Simulation summary

With a learned potential, harmonic, at constant volume, without any electrons' part, on a structure that the potential relaxed and DFT didn't, we obtain for CsPF6 (space group F-43m) a lattice specific heat C_v at 298 K (harmonic phonons, ML potential) of 144.0 J/(mol K).

Calculations on tetragonal Ba₂Pt₃CuSi₄ (space group P-4m2) with r2SCAN yield a ΔE_hull of 142 meV atom⁻¹, an atomization energy per atom of 5.09 eV atom⁻¹, a Fermi-level density of states of 0.53 per eV per atom, a Sommerfeld parameter γ from the bare DOS at E_F of 12.6 mJ/(mol K²), a crystal density of 8.80 g/cm³ and an E_form (SOC) of -0.715 eV atom⁻¹.

With r2SCAN+rVV10, we obtain for amorphous 56.2Al₂O₃-29.7TiO₂-14.1MgO (mol%) (remark: a learned potential made the glass) a vibrational entropy (300 K) of 1.68 k_B per atom and a zero-point energy (ZPE) of 86.7 meV atom⁻¹.

With PBEsol+DMFT, we obtain for tetragonal CoZn₆Pd (space group P4/mmm) a Sommerfeld coefficient γ of 12.080 mJ/(mol K²).

Calculations on monoclinic Sr₂IrP (space group P2₁/m) with r2SCAN+rVV10 yield a ΔE_hull of 112 meV atom⁻¹, an atomization energy per atom of 4.56 eV atom⁻¹, a Fermi-level density of states of 0.28 per eV per atom, a Sommerfeld parameter γ from the bare DOS at E_F of 2.60 mJ/(mol K²), a crystal density of 6.39 g/cm³ and an E_form (SOC) of -0.785 eV atom⁻¹.

Calculations on La2Ni4ZnSn3 (space group P-4m2) with r2SCAN yield a ΔE_hull of 26 meV atom⁻¹, an atomization energy per atom of 4.29 eV atom⁻¹, a Fermi-level density of states of 0.67 per eV per atom, a Sommerfeld parameter γ from the bare DOS at E_F of 15.9 mJ/(mol K²), a crystal density of 7.90 g/cm³ and an E_form (SOC) of -0.514 eV atom⁻¹.

Calculations on NdNiSi2 (space group Cmcm) with r2SCAN yield a ΔE_hull of 0.0 meV atom⁻¹, a Fermi-level density of states of 0.40 per eV per atom, a Sommerfeld parameter γ from the bare DOS at E_F of 3.80 mJ/(mol K²) and a crystal density of 6.26 g/cm³.

With r2SCAN, harmonic, we obtain for rhombohedral perovskite LaAlO₃ an edge wavenumber ratio ν_high/ν_low for the first gap in the r2SCAN lattice vibration spectrum (1 in the absence of a gap) of 1.02, a zero-point energy (r2SCAN) of 69.6 meV atom⁻¹ and a r2SCAN phonon entropy S_ph(298 K) of 90.0 J/(mol K).

Calculations on orthorhombic YInGe (space group Cmcm) with r2SCAN yield a ΔE_hull of 62 meV atom⁻¹, an atomization energy per atom of 4.10 eV atom⁻¹, a Fermi-level density of states of 0.31 per eV per atom, a Sommerfeld parameter γ from the bare DOS at E_F of 2.22 mJ/(mol K²) and a crystal density of 6.65 g/cm³.

Calculations on amorphous As₁₃Ge₁₀Te₇₇ with r2SCAN+rVV10 (remark: a learned potential made the glass) yield a vibrational entropy (300 K) of 5.88 k_B per atom and a zero-point energy (ZPE) of 19.0 meV atom⁻¹.

With r2SCAN, we obtain for cubic TiFeZn₄ (space group F-43m) a ΔE_hull of 77 meV atom⁻¹, an atomization energy per atom of 2.62 eV atom⁻¹, a Fermi-level density of states of 0.38 per eV per atom, a Sommerfeld parameter γ from the bare DOS at E_F of 5.34 mJ/(mol K²) and a crystal density of 7.24 g/cm³.

Calculations on orthorhombic Sc(TeO₃)F (space group Pnna) with r2SCAN yield an isochoric heat capacity C_V at T = 50 K of 21.6 J/(mol K), an isochoric heat capacity C_V at T = 100 K of 54.0 J/(mol K), an isochoric heat capacity C_V at T = 200 K of 96.6 J/(mol K), an isochoric heat capacity C_V at T = 298 K of 117.6 J/(mol K), an isochoric heat capacity C_V at T = 600 K of 139.8 J/(mol K) and an isochoric heat capacity C_V at T = 1000 K of 145.8 J/(mol K).

Calculations on tetragonal Fe₃Ni₁₂Rh (space group P4/mmm) with r2SCAN yield a ΔE_hull of 15 meV atom⁻¹, an atomization energy per atom of 4.79 eV atom⁻¹, a Fermi-level density of states of 0.81 per eV per atom, a Sommerfeld parameter γ from the bare DOS at E_F of 30.4 mJ/(mol K²) and a crystal density of 9.17 g/cm³.

With r2SCAN, we obtain for tetragonal RuNi₂Al₃ (space group P4/mmm) an entropy at 298.15 K of 145.92 J/(mol K).

Calculations on monoclinic Y₆PtAs₂Se₃ (space group C2/m) with r2SCAN yield a ΔE_hull of 30 meV atom⁻¹, an atomization energy per atom of 5.51 eV atom⁻¹, a Fermi-level density of states of 0.48 per eV per atom, a Sommerfeld parameter γ from the bare DOS at E_F of 13.6 mJ/(mol K²), a crystal density of 6.30 g/cm³ and an E_form (SOC) of -1.862 eV atom⁻¹.

With PBEsol+DMFT, we obtain for a (001)-oriented tetragonal Co₈Cu surface (space group I4/mmm) (3.5 Å thick film) a Sommerfeld coefficient γ of 540.90 mJ/(mol K²).

Calculations on tetragonal WRu₄Al₃ (space group I4/mmm) (-2.25% uniaxial deformation along [100]) with PBEsol+DMFT yield a Sommerfeld coefficient γ of 5.568 mJ/(mol K²).

Calculations on orthorhombic Y₂RhGe (space group Amm2) with PBEsol+DMFT yield a Sommerfeld coefficient γ of 6.280 mJ/(mol K²).

With r2SCAN+rVV10, we obtain for monoclinic CsYInTe₃ (space group P2₁/m) a ΔE_hull of 67 meV atom⁻¹, an atomization energy per atom of 3.74 eV atom⁻¹, a Fermi-level density of states of 0.37 per eV per atom, a Sommerfeld parameter γ from the bare DOS at E_F of 5.28 mJ/(mol K²), a crystal density of 5.18 g/cm³ and an E_form (SOC) of -1.192 eV atom⁻¹.

Calculations on orthorhombic La₂Ni₅Zn₅ (space group Pmmm) with r2SCAN yield a ΔE_hull of 31 meV atom⁻¹, an atomization energy per atom of 3.54 eV atom⁻¹, a Fermi-level density of states of 0.62 per eV per atom, a Sommerfeld parameter γ from the bare DOS at E_F of 17.6 mJ/(mol K²) and a crystal density of 7.90 g/cm³.

With r2SCAN, we obtain for monoclinic MgHfPd₃ (space group Cm) a ΔE_hull of 95 meV atom⁻¹, an atomization energy per atom of 4.76 eV atom⁻¹, a Fermi-level density of states of 0.49 per eV per atom, a Sommerfeld parameter γ from the bare DOS at E_F of 5.80 mJ/(mol K²), a crystal density of 10.58 g/cm³ and an E_form (SOC) of -0.688 eV atom⁻¹.

With r2SCAN+rVV10, we obtain for rhombohedral Zn₂P₂Se₆ (space group R-3) a vibrational contribution to the entropy at 50 K of 52 J/(mol K), a vibrational contribution to the entropy at 100 K of 140 J/(mol K), a vibrational contribution to the entropy at 200 K of 270 J/(mol K), a vibrational contribution to the entropy at 298 K of 358 J/(mol K), a vibrational contribution to the entropy at 600 K of 524 J/(mol K) and a vibrational contribution to the entropy at 1000 K of 650 J/(mol K).

Calculations on orthorhombic Mn₃SiC (space group Cmcm) with r2SCAN yield a ΔE_hull of 0.0 meV atom⁻¹, an atomization energy per atom of 4.63 eV atom⁻¹, a Fermi-level density of states of 0.35 per eV per atom, a Sommerfeld parameter γ from the bare DOS at E_F of 4.20 mJ/(mol K²) and a crystal density of 6.24 g/cm³.

With r2SCAN, we obtain for tetragonal Mg₂Pd₃Cu (space group P4/mmm) a ΔE_hull of 13 meV atom⁻¹, an atomization energy per atom of 3.82 eV atom⁻¹, a Fermi-level density of states of 0.29 per eV per atom, a Sommerfeld parameter γ from the bare DOS at E_F of 4.08 mJ/(mol K²) and a crystal density of 8.10 g/cm³.

With r2SCAN, we obtain for cubic ScCuZn₂ (space group F-43m) a ΔE_hull of 31 meV atom⁻¹, an atomization energy per atom of 3.02 eV atom⁻¹, a Fermi-level density of states of 0.36 per eV per atom, a Sommerfeld parameter γ from the bare DOS at E_F of 3.40 mJ/(mol K²) and a crystal density of 6.65 g/cm³.

Calculations on tetragonal CaYS₂ (space group P4/mmm) with PBEsol yield an entropy at 298.15 K of 110.76 J/(mol K).

With PBEsol+DMFT, we obtain for TiV2C2N (space group C2) a Sommerfeld coefficient γ of 9.972 mJ/(mol K²).

With r2SCAN, we obtain for tetragonal Y₂MgGeC (space group P4/mmm) a ΔE_hull of 55 meV atom⁻¹, an atomization energy per atom of 4.88 eV atom⁻¹, a Fermi-level density of states of 0.08 per eV per atom, a Sommerfeld parameter γ from the bare DOS at E_F of 1.00 mJ/(mol K²) and a crystal density of 4.71 g/cm³.

With r2SCAN, we obtain for monoclinic Mg₂ZrTa₃N₆ (space group C2/m) a ΔE_hull of 107 meV atom⁻¹, an atomization energy per atom of 6.53 eV atom⁻¹, a Fermi-level density of states of 0.26 per eV per atom, a Sommerfeld parameter γ from the bare DOS at E_F of 7.4 mJ/(mol K²), a crystal density of 9.96 g/cm³ and an E_form (SOC) of -1.379 eV atom⁻¹.

With r2SCAN+rVV10, we obtain for amorphous Si₈₈H₁₂ (density 2.167 g/cm³) (remark: a learned potential made the glass) a vibrational entropy (300 K) of 2.30 k_B per atom and a zero-point energy (ZPE) of 75.4 meV atom⁻¹.

With r2SCAN, we obtain for monoclinic La₈IrGa₂ (space group C2/m) a ΔE_hull of 38 meV atom⁻¹, an atomization energy per atom of 4.45 eV atom⁻¹, a Fermi-level density of states of 0.83 per eV per atom, a Sommerfeld parameter γ from the bare DOS at E_F of 21.6 mJ/(mol K²), a crystal density of 7.18 g/cm³ and an E_form (SOC) of -0.426 eV atom⁻¹.

Calculations on La5MnPb3 (space group Pbcm) with r2SCAN yield a ΔE_hull of 89 meV atom⁻¹, an atomization energy per atom of 4.06 eV atom⁻¹, a Fermi-level density of states of 0.56 per eV per atom, a Sommerfeld parameter γ from the bare DOS at E_F of 11.88 mJ/(mol K²), a crystal density of 7.82 g/cm³ and an E_form (SOC) of -0.596 eV atom⁻¹.